Simulation summary

Formula, Symmetry, Method, Result
tetragonal CaNi2AsP, I4mm, r2SCAN meta-GGA, volume of the unit cell 151.9 Å³; number of formula units Z 2; volume per atom 15.19 Å³
trigonal Au3InBi2, P3m1, r2SCAN meta-GGA, volume of the conventional unit cell (6 atoms) 150.9 Å³; volume per atom 25.15 Å³
tetragonal Co2HfSi2, I4/mmm, PET-OMat-S (machine-learned potential), unit-cell volume (Z = 2) 133.6 Å³
orthorhombic In2Ga3As2Bi3, Imm2, SevenNet-0 (machine-learned potential), volume of the unit cell (Z = 2) 633.9 Å³; volume per atom 31.69 Å³